Computed values

compound & symmetry & system & method & zero-phonon line (ZPL) for electron capture at q = +1 [eV] & lattice relaxation energy for electron capture by the +1 charge state [eV] \\
\hline
Cs$_2$InP$_2$Rb & Ibam & P self-interstitial & r2SCAN+rVV10 with HSE06 band edges & 1.18 & 1.55 \\